Calculated properties

Compound; Symmetry; Case; Functional; Remark; Result
BaLi4GeSi2; P4/mmm; -; r2SCAN; -; D(E) averaged from about 0.2 eV below to about 0.2 eV above EF 0.525 states/eV per atom
MgTiRu2 intermetallic; P4/mmm; lattice parameters set to MgVRu2 values; optB88-vdW; -; "D(E) averaged from about 0.2 eV below to about 0.2 eV above EF 0.906 states/eV per atom; Fermi velocity averaged over the Fermi surface 4.051 10⁵ m/s"
Ca2SiAl; Cmcm; lattice parameters set to Ca2GaAl values; r²SCAN+D3(BJ)-ATM; -; D(E) averaged from about 0.2 eV below to about 0.2 eV above EF 0.508 states/eV per atom
RhCo2Ru2Al5; P4/mmm; -; TM; doubtful; D(E) averaged from about 0.2 eV below to about 0.2 eV above EF 0.447 states/eV per atom
CaCuC2 (calcium copper carbide); Amm2; -; r²SCAN+rVV10; -; "D(E) averaged from about 0.2 eV below to about 0.2 eV above EF 0.288 states/eV per atom; Fermi velocity averaged over the Fermi surface 4.717 10⁵ m/s"
Ag2Au intermetallic; I4/mmm; +3% (001) biaxial strain, out-of-plane dimension fixed; HSE06; -; "D(E) averaged from about 0.2 eV below to about 0.2 eV above EF 0.225 states/eV per atom; Fermi velocity averaged over the Fermi surface 13.07 10⁵ m/s; E_strained − E_unstrained 20.25 meV/atom; half-trace of the in-plane stress tensor (compression negative) 5.666 GPa"
LaCuSb (lanthanum copper antimonide); I4_1md; lattice parameters set to LaPtSb values; HSE06; -; D(E) averaged from about 0.2 eV below to about 0.2 eV above EF 0.515 states/eV per atom
Mg2Pt2Si3 (magnesium platinum silicide); C2/m; lattice parameters set to Mg2Ni2Si3 values; PBEsol; -; D(E) averaged from about 0.2 eV below to about 0.2 eV above EF 0.251 states/eV per atom